At the DFT (r2SCAN) level, CuGa4Ir2Sr (R-3m) shows a Drude plasma frequency of 4.89 eV, a root-mean-square Fermi velocity of 5.41 ×10⁵ m/s, a ρ_0λ product of 14.4 ×10⁻¹⁶ Ω m², an ω_p,min of 2.26 eV, a largest principal plasma frequency of 5.77 eV and a figure of merit ρλ along the optimal transport axis of 10.9 ×10⁻¹⁶ Ω m².
According to DFT (r2SCAN), In3Al (R-3m) has a Drude plasma frequency of 9.51 eV, a root-mean-square Fermi velocity of 13.6 ×10⁵ m/s, a ρ_0λ product of 7.77 ×10⁻¹⁶ Ω m², an ω_p,min of 8.65 eV, a largest principal plasma frequency of 9.91 eV and a figure of merit ρλ along the optimal transport axis of 7.28 ×10⁻¹⁶ Ω m².
At the DFT (r2SCAN) level, LaPt3Sn (I4mm) shows a Drude plasma frequency of 3.79 eV, a root-mean-square Fermi velocity of 4.99 ×10⁵ m/s, a ρ_0λ product of 17.6 ×10⁻¹⁶ Ω m², an ω_p,min of 3.71 eV, a largest principal plasma frequency of 3.95 eV and a figure of merit ρλ along the optimal transport axis of 16.9 ×10⁻¹⁶ Ω m².
At the DFT (r2SCAN) level, CCo2GaSr2 (Immm) shows a Drude plasma frequency of 2.35 eV, a root-mean-square Fermi velocity of 3.30 ×10⁵ m/s, a ρ_0λ product of 34.4 ×10⁻¹⁶ Ω m², an ω_p,min of 0.69 eV, a largest principal plasma frequency of 3.12 eV and a figure of merit ρλ along the optimal transport axis of 21.8 ×10⁻¹⁶ Ω m².